First-principles data

- BeFe$_{14}$NiSi$_8$Ti$_4$V$_4$ (F$\bar{4}$3m), double counting: fixed, bands: r2scan, kelvin: 600: r2SCAN+DMFT at 600 K with a fixed double counting (remark: with mostly assumed scattering) κ$_e$(600 K) from paramagnetic DMFT 5.0 W/(m K)